DFT results

hcp Al (P63/mmc), (10-11) surface, ending in Al over Al; r²SCAN; work function φ 4.2 eV; vs observed: Al (Fm-3m): work function = 4.41 eV
GaCoNb4 (P4/nbm); r²SCAN; bulk modulus B_0 181 GPa